First-principles data

crystal & symmetry & theory & rms electron velocity at the Fermi level [10⁵ m/s] & ħω_p,a [eV] & unscreened plasma frequency along b [eV] & ω$_{p}$ (E ∥ c) [eV] \\
\hline
Ga$_{2}$InAu$_{2}$ & P6$_{3}$/mmc, No. 194 & r2SCAN & 9.93 & 7.20 & 7.20 & 4.52 \\